{"formula": "potassium thallium bromide (K5TlBr6)", "sg": "C2/m", "xc": "r2SCAN+rVV10", "B0 [GPa]": 18}
{"formula": "Sc2AgSn intermetallic", "sg": "Fm-3m", "xc": "DFT (r2SCAN)", "Sn 5p orbital occupancy per atom": 3.4, "tin 5p band centre (filled states only, Fermi level at zero) [eV]": -2.87}
{"formula": "BaNb7O9(001) [P4/mmm]/AlN(10-10) [P63mc] interface", "xc": "r2SCAN+rVV10", "remark": "this method failed a lab check: work of separation", "ideal work of separation (W_sep) [J m-2]": 1.40}
{"formula": "MgHgZn2Te4", "sg": "P3m1", "xc": "DFT (PBEsol)", "me* [mₑ]": 0.06}
{"formula": "Rb2LaYSe4", "sg": "P2/m", "xc": "r2SCAN+rVV10", "computed bandgap [eV]": 2.38}
{"formula": "Rb2MoBr2F4", "sg": "I4/mmm", "xc": "r2SCAN+U+rVV10", "average spin moment ms per Mo site including the moments it induces [Bohr magnetons]": 2}
{"formula": "barium platinum phosphide (BaPtP)", "sg": "P213", "xc": "DFT (r2SCAN)", "B0 [GPa]": 88}
{"formula": "LaCr4Se8", "sg": "R-3m", "xc": "DFT (r2SCAN)", "d(log moment)/d(log volume)": 0.32, "bulk modulus under hydrostatic loading [GPa]": 46.6}
{"formula": "BaAg2Sn2 intermetallic", "sg": "I4/mmm", "xc": "DFT (r2SCAN)", "color coordinate L*": 73, "a* (CIELAB colour)": 0.00, "CIELAB b* (+ yellow, − blue)": -5, "chroma (C*ab)": 5}
{"formula": "monopotassium phosphoramidate (KPO3NH3)", "sg": "P21/c", "case": "hole-type charge carriers", "xc": "r2SCAN + spin-orbit coupling", "remark": "The holes are so heavy that they may hop rather than move in bands, which the calculation assumes", "(S²σ/τ)_max at T = 300 K [×10¹⁰ W/(m K² s)]": 2.2, "(S²σ/τ)_max at T = 600 K [×10¹⁰ W/(m K² s)]": 1.4, "(S²σ/τ)_max at T = 900 K [×10¹⁰ W/(m K² s)]": 1.0}
{"formula": "copper indium selenide (CuIn5Se8)", "sg": "F-43m", "xc": "r2SCAN+rVV10", "one-dimensional r.m.s. amplitude of vibration of copper atoms at 0 K [angstrom]": 0.055, "one-dimensional r.m.s. amplitude of vibration of indium atoms at 0 K [angstrom]": 0.043, "one-dimensional r.m.s. amplitude of vibration of selenium atoms at 0 K [angstrom]": 0.043}
{"formula": "ThMgZn4 intermetallic", "sg": "P6/mmm", "xc": "DFT (r2SCAN)", "color coordinate L*": 82, "a* (CIELAB colour)": 0.00, "CIELAB b* (+ yellow, − blue)": 0.00, "chroma (C*ab)": 0.00}